| Crystal | Space group | Case | Method | Remark | Surface energy [J/m²] |
|---|---|---|---|---|---|
| Sc3Pt4In | R-3m | (10-10) surface, 4.0 Å film | HSE12s | doubtful: it includes the strain energy of another functional's geometry | 1.5 |